Calculated properties

Formula  Symmetry  Functional  Remark  Result
Mo-Pb compound MoPb$_{2}$  P6$_{2}$22, hexagonal  PBE  -  conventional cell volume (Z = 3) 203.2 Å³
yttrium telluride YTe$_{2}$  P4/nmm, tetragonal  PBEsol  -  conventional cell volume (Z = 2) 168.1 Å³
stannite-type CdCu$_{2}$SiTe$_{4}$  -  r²SCAN  -  conventional cell volume (16 atoms) 448.0 Å³
Hg-Pb-Sn compound Hg$_{2}$PbSn  P4/mmm, tetragonal  r²SCAN  -  conventional cell volume (4 atoms) 106.1 Å³
wurtzite beryllium monosulfide  -  r2SCAN+rVV10  -  conventional cell volume (Z = 2) 57.65 Å³; volume per atom 14.41 Å³
Au$_{2}$HgSeSnTe$_{3}$  Cm, monoclinic  PBEsol  -  conventional cell volume 497.7 Å³; number of formula units Z 2; volume per atom 31.10 Å³
In2GaAs3  P-4m2  vdW-DF3-opt2  -  conventional cell volume 324.1 Å³; number of atoms in the cell 12; volume per atom 27.01 Å³
barium silver silicide BaAgSi  P6$_{3}$/mmc, hexagonal  r²SCAN  -  conventional cell volume 168.3 Å³; number of atoms in the cell 6
barium vanadium trisulfide (BaVS$_{3}$)  P6$_{3}$/mmc, hexagonal  PBEsol  -  conventional cell volume (Z = 2) 209.2 Å³; volume per atom 20.92 Å³
BiSbTe3  R3m  MACE-MPA-0 (machine-learned potential)  doubtful: it relaxed to a cell whose proportions differ from the given one's by over 8%  conventional cell volume (hexagonal axes, Z = 3) 493.8 Å³
Pt-In-Sn compound Pt$_{2}$In$_{3}$Sn  R3m, rhombohedral  PBE  -  conventional cell volume (hexagonal axes) 411.0 Å³; number of atoms in the cell 18
Cd$_{2}$Pb$_{4}$Se$_{5}$Te  P$\bar{3}$m1, trigonal  WC  -  conventional cell volume 324.0 Å³; number of formula units Z 1; volume per atom 27.00 Å³